crystal, space group, case, method, CBM effective mass [m_0]
InBNP, #12, -, rev-vdW-DF2, 0.45
SrSnO3, #74, biaxially strained by -2% in the (100) plane, DFT (PBEsol), 0.35
LiYI4, #10, -, DFT-LDA, 0.63
Gd2CF2, P-3m1, -, DFT (r2SCAN), 0.67
SiP2Se6, #146, -, r2SCAN+rVV10, 0.27
NaAgSrBr4, #74, -, r2SCAN+rVV10, 0.34
Ag2Hg2P2Se5S3, #1, -, rMS-RPBEl, 0.23
Sn2WO5, #14, -, r2SCAN+rVV10, 1.90
Cs2AcPuS4, P2/m, -, r2SCAN+rVV10, 6.90
CdC7H2O6·3H2O, P1, -, DFT (r2SCAN), 5.90
ThVO4F, #12, -, DFT (r2SCAN), 2.20
CsP2IO8, #12, -, DFT (r2SCAN), 1.10
Rb2YbI4, #139, -, r2SCAN+rVV10, 0.48
PbAgTeF, #129, -, DFT (PBEsol), 0.26
Ag2CoI4, #121, -, r2SCAN+U+rVV10, 12.00
Rb3AuPb4, #59, -, DFT (r2SCAN), 0.46